{"compound": "SnTe2", "space_group": "P-3m1, #164", "method": "r²SCAN+rVV10", "spin polarisation of the current, negative for the minority spin [%]": 0.00, "root-mean-square Fermi velocity [10⁵ m/s]": 4.35, "lowest plasma frequency of any direction [eV]": 2.02, "resistivity times mean free path [10⁻¹⁶ Ω m²]": 49.1, "resistivity times mean free path, along the best axis [10⁻¹⁶ Ω m²]": 37.0, "resistivity times mean free path, along the worst axis [10⁻¹⁶ Ω m²]": 58.6}